First-principles data

| Compound | Space group | Theory | Near-Fermi-level density of states (DOS, window half-width ≈ 0.2 eV) [states/eV per atom] |
|---|---|---|---|
| Ti3Te2 | I4/mmm | r²SCAN+rVV10 | 0.744 |